{"formula": "bulk Janus 2H-MoSSe", "xc": "r2SCAN+rVV10", "phonon cutoff frequency [cm^-1]": 442, "first moment of the normalized phonon density of states [cm^-1]": 249, "equivalent Debye temperature for the first phonon frequency moment [K]": 477, "largest phonon DOS gap [cm^-1]": 42, "zero-point energy (ZPE) [meV per atom]": 46.3, "specific heat cv at 298 K [J/(g K)]": 0.317}
{"formula": "tetragonal La3MnSb", "sg": "P4mm", "xc": "optB88-vdW", "remark": "without LO-TO splitting", "highest-frequency Γ mode without LO–TO splitting [cm^-1]": 206}